Calculated properties

According to r²SCAN, Ba2Al6O11 [Pnnm, No. 58] has an energy above the convex hull of 0.0 meV atom⁻¹, a cohesive energy (E_coh) of 6.32 eV atom⁻¹ and a D_calc of 4.28 g/cm^3.
At the DD-RSH-CAM level, Mg-site vanadium in antifluorite Mg2Ge [Fm-3m, No. 225] (substitution level 1/32) (remark: doubtful) shows a calculated gap between the highest occupied and lowest unoccupied levels of 0.054 eV.